When La3GaO [P4/mmm] is calculated with r2SCAN, the real part of the dielectric function at 633 nm is -9.8 and the Im(ε) at 633 nm is 20.